Computed values

## YSc<sub>2</sub>In<sub>3</sub>Se<sub>6</sub> (No. 12)
r²SCAN with spin–orbit coupling results
valence-band spin splitting: 0.00 meV
spin-splitting parameter α of the valence band: 0.00 eV Å
spin-orbit-induced spin splitting in the conduction band: 0.00 meV
linear spin-splitting coefficient of the conduction band: 0.00 eV Å

## Mg<sub>2</sub>Pt<sub>3</sub>O<sub>8</sub> (No. 12)
r²SCAN with spin–orbit coupling results
valence-band spin splitting: 0.00 meV
spin-splitting parameter α of the valence band: 0.00 eV Å
spin-orbit-induced spin splitting in the conduction band: 0.00 meV
linear spin-splitting coefficient of the conduction band: 0.00 eV Å

## CaAg<sub>4</sub>Cl<sub>6</sub> (No. 8)
r²SCAN with spin–orbit coupling results
valence-band spin splitting: 36 meV
spin-splitting parameter α of the valence band: 0.13 eV Å
spin-orbit-induced spin splitting in the conduction band: 0.00 meV

## alpha-calcium pentafluoroaluminate
r²SCAN with spin–orbit coupling results
valence-band spin splitting: 0.00 meV
spin-splitting parameter α of the valence band: 0.00 eV Å
spin-orbit-induced spin splitting in the conduction band: 0.00 meV
linear spin-splitting coefficient of the conduction band: 0.00 eV Å

## AgP<sub>3</sub>O<sub>8</sub> (No. 12)
r²SCAN with spin–orbit coupling results
valence-band spin splitting: 0.00 meV
spin-splitting parameter α of the valence band: 0.00 eV Å
spin-orbit-induced spin splitting in the conduction band: 0.00 meV
linear spin-splitting coefficient of the conduction band: 0.00 eV Å

## LaCuO<sub>3</sub> (No. 40)
r²SCAN with spin–orbit coupling results
valence-band spin splitting: 16 meV
spin-orbit-induced spin splitting in the conduction band: 15 meV

## CaZnOSe (Pca21)
r²SCAN with spin–orbit coupling results
valence-band spin splitting: 19 meV
spin-splitting parameter α of the valence band: 0.24 eV Å
spin-orbit-induced spin splitting in the conduction band: 0.00 meV

## LaBiTe (No. 62)
r²SCAN with spin–orbit coupling results
valence-band spin splitting: 0.00 meV
spin-splitting parameter α of the valence band: 0.00 eV Å
spin-orbit-induced spin splitting in the conduction band: 0.00 meV
linear spin-splitting coefficient of the conduction band: 0.00 eV Å

## CsTlAg<sub>2</sub>I<sub>4</sub> (No. 23)
r²SCAN with spin–orbit coupling results
valence-band spin splitting: 8 meV
spin-splitting parameter α of the valence band: 0.25 eV Å
spin-orbit-induced spin splitting in the conduction band: 16 meV
linear spin-splitting coefficient of the conduction band: 0.11 eV Å

## NaBaYBr<sub>6</sub> (No. 163)
r²SCAN with spin–orbit coupling results
valence-band spin splitting: 0.00 meV
spin-splitting parameter α of the valence band: 0.00 eV Å
spin-orbit-induced spin splitting in the conduction band: 0.00 meV
linear spin-splitting coefficient of the conduction band: 0.00 eV Å

## NaAg<sub>2</sub>Bi<sub>3</sub>S<sub>6</sub> (No. 12)
r²SCAN with spin–orbit coupling results
valence-band spin splitting: 0.00 meV
spin-splitting parameter α of the valence band: 0.00 eV Å
spin-orbit-induced spin splitting in the conduction band: 0.00 meV
linear spin-splitting coefficient of the conduction band: 0.00 eV Å

## SnP<sub>2</sub>O<sub>6</sub>F<sub>2</sub> (No. 147)
r²SCAN with spin–orbit coupling results
valence-band spin splitting: 0.00 meV
spin-splitting parameter α of the valence band: 0.00 eV Å
spin-orbit-induced spin splitting in the conduction band: 0.00 meV
linear spin-splitting coefficient of the conduction band: 0.00 eV Å

## Ba<sub>4</sub>PdTi<sub>2</sub>O<sub>10</sub> (No. 64)
r²SCAN with spin–orbit coupling results
valence-band spin splitting: 0.00 meV
spin-splitting parameter α of the valence band: 0.00 eV Å
spin-orbit-induced spin splitting in the conduction band: 0.00 meV
linear spin-splitting coefficient of the conduction band: 0.00 eV Å

## Cs<sub>3</sub>Ta(O<sub>2</sub>)<sub>4</sub> (cesium tetraperoxotantalate(V)) (No. 121)
r²SCAN with spin–orbit coupling results
valence-band spin splitting: 0.00 meV
spin-orbit-induced spin splitting in the conduction band: 0.00 meV

## Cs<sub>2</sub>CaCu<sub>2</sub>Cl<sub>6</sub> (No. 12)
r²SCAN with spin–orbit coupling results
valence-band spin splitting: 0.00 meV
spin-splitting parameter α of the valence band: 0.00 eV Å
spin-orbit-induced spin splitting in the conduction band: 0.00 meV
linear spin-splitting coefficient of the conduction band: 0.00 eV Å

## BaLa<sub>2</sub>S<sub>4</sub> (No. 63)
r²SCAN with spin–orbit coupling results
valence-band spin splitting: 0.00 meV
spin-splitting parameter α of the valence band: 0.00 eV Å
spin-orbit-induced spin splitting in the conduction band: 0.00 meV
linear spin-splitting coefficient of the conduction band: 0.00 eV Å

## Ca<sub>2</sub>SiS<sub>4</sub> (calcium thiosilicate) (No. 70)
r²SCAN with spin–orbit coupling results
valence-band spin splitting: 0.00 meV
spin-splitting parameter α of the valence band: 0.00 eV Å
spin-orbit-induced spin splitting in the conduction band: 0.00 meV
linear spin-splitting coefficient of the conduction band: 0.00 eV Å

## Ba2ScO3Br (P4/nmm)
r²SCAN with spin–orbit coupling results
valence-band spin splitting: 0.00 meV
spin-splitting parameter α of the valence band: 0.00 eV Å
spin-orbit-induced spin splitting in the conduction band: 0.00 meV
linear spin-splitting coefficient of the conduction band: 0.00 eV Å

## SrIn<sub>2</sub>Se<sub>4</sub> (No. 66)
r²SCAN with spin–orbit coupling results
valence-band spin splitting: 0.00 meV
spin-splitting parameter α of the valence band: 0.00 eV Å
spin-orbit-induced spin splitting in the conduction band: 0.00 meV
linear spin-splitting coefficient of the conduction band: 0.00 eV Å

## K2CeCu2S4 (C2/m, #12)
r²SCAN with spin–orbit coupling results
valence-band spin splitting: 0.00 meV
spin-splitting parameter α of the valence band: 0.00 eV Å
spin-orbit-induced spin splitting in the conduction band: 0.00 meV
linear spin-splitting coefficient of the conduction band: 0.00 eV Å

## Ca<sub>2</sub>Al<sub>2</sub>Hf<sub>2</sub>O<sub>9</sub> (No. 60)
r²SCAN with spin–orbit coupling results
valence-band spin splitting: 0.00 meV
spin-splitting parameter α of the valence band: 0.00 eV Å
spin-orbit-induced spin splitting in the conduction band: 0.00 meV
linear spin-splitting coefficient of the conduction band: 0.00 eV Å

## Rb2TlGaF6 (Fm-3m)
r²SCAN with spin–orbit coupling results
valence-band spin splitting: 0.00 meV
spin-splitting parameter α of the valence band: 0.00 eV Å
spin-orbit-induced spin splitting in the conduction band: 0.00 meV
linear spin-splitting coefficient of the conduction band: 0.00 eV Å

## YSeF (yttrium selenide fluoride) (No. 63)
r²SCAN with spin–orbit coupling results
valence-band spin splitting: 0.00 meV
spin-splitting parameter α of the valence band: 0.00 eV Å
spin-orbit-induced spin splitting in the conduction band: 0.00 meV
linear spin-splitting coefficient of the conduction band: 0.00 eV Å

## Na<sub>2</sub>PdS<sub>2</sub> (No. 36)
r²SCAN with spin–orbit coupling results
valence-band spin splitting: 0.00 meV
spin-orbit-induced spin splitting in the conduction band: 1 meV